First-principles data

According to DFT (r2SCAN), Sc3Pd12Zn (space group P4/mmm) has an absorptive part of the interband relative permittivity at 0.5 eV of 65, an absorptive part of the interband relative permittivity at 0.75 eV of 22, an absorptive part of the interband relative permittivity at 1 eV of 14, an absorptive part of the interband relative permittivity at 1.25 eV of 13, an absorptive part of the interband relative permittivity at 1.5 eV of 14 and an absorptive part of the interband relative permittivity at 2 eV of 22.